DFT results

Crystal; Symmetry; Case; Functional; Wavenumber of the lowest-lying optical phonon at the Brillouin zone centre (negative if imaginary) [cm⁻¹]
V3W5; Im-3m; (110) biaxial strain, ε = +1.5%; PET-OMat-S (machine-learned potential); 135.9